Formula  Space group  Method  Result
Au2Sn  P-3m1  r2SCAN+rVV10  total spin moment 0.00 μB/formula unit
orthorhombic YMo₅  Cmcm, #63  r²SCAN  net magnetic moment 0.04 μB per formula unit
tetragonal YMg₂Pd₅  I4/mmm, #139  r²SCAN  total magnetic moment 0.00 μB/formula unit
rhombohedral Mg₅SeS₄  R3̄m, #166  r2SCAN+rVV10  total magnetic moment per formula unit 0.00 μB